| Formula | Symmetry | Functional | Resistivity × MFP, worst axis [×10⁻¹⁶ Ω m²] |
|---|---|---|---|
| Nb$_2$NiIr$_5$ | Amm2, No. 38 | DFT-r2SCAN | 19.2 |